We ran r2SCAN on AgCuCdSiSe4 [I-4] and found that its ε(0) is 11.1.

We ran r2SCAN on YHfZn17 [R3m] and found that its unscreened Drude plasma energy is 4.09 eV, its smallest principal value of unscreened ħω_p is 4.02 eV, its first (lowest) plasmon energy is 12.88 eV, its solar energy absorption of an opaque layer is 37 %, its T_lum (film thickness 10 nm) is 14 % and its width of the photon-energy range with hyperbolic dispersion is 0.00 eV.

When ScGe2SbSe2S3 [Cm] is calculated with RPA@r2SCAN (remark: doubtful: the cell and its end members may not have kept one structure), the excess enthalpy over a mechanical mixture of Cm ScGe2SbSe5 and Cm ScGe2SbS5 is 10.30 meV/atom.

When Rb2(PF6)F2 [C2/m] is calculated with HSE06, the maximum absolute local magnetic moment on F (atomic-sphere integration) is 0.48 Bohr magnetons.

We ran r2SCAN on La2Au4GaSn3 [P-4m2] and found that its average imaginary part of the interband relative permittivity (800–2500 nm) is 24.

When Hf2Fe2BeSiH2 [C2/m] is calculated with PBEsol, the heat of formation is -0.43 eV atom⁻¹.

We ran r2SCAN+rVV10 on 2H-MoSe2 and found that its single-axis rms displacement u_rms (Mo, 298 K) is 0.067 Å and its single-axis rms displacement u_rms (Se, 298 K) is 0.075 Å.

We ran HSE06 on Fe substituting for Zn in Zn3BeTe4 [I-42m] (site 2a at 0 0 0) and found that its (-/0) acceptor level above the valence band is 1.83 eV and its (-/0) acceptor level below the conduction band is 0.96 eV.

When Sm3GaO6 [Cmc2_1] is calculated with r2SCAN+rVV10 (remark: 4f moments left out), the net spin moment is 0.00 μB/atom.

When CsRbI2O6 [Pm] is calculated with r2SCAN, the calculated VBM–CBM gap is 3.24 eV.

We ran r2SCAN + SOC on Sr2MgBi2 [Cmc21] (remark: The undoped crystal's own electrons and holes change the coefficient by 10 μV/K or more up to 10¹⁸ per cm³ at 600 K and up to 10¹⁹ at 900 K, and the second set's often at heavier doping and lower temperature too. Those values hang on the gap, and on giving electrons and holes the same relaxation time. r2SCAN usually makes a gap too narrow. HSE06 gives these bands a gap of 0.47 eV) and found that its Seebeck coefficient at zero doping and T = 600 K is -149 uV/K and its Seebeck coefficient at zero doping and T = 900 K is -111 uV/K.

We ran r2SCAN on CoNiGe [P6_3/mmc] and found that its shear modulus of elasticity is 57 GPa and its Young's modulus is 155 GPa.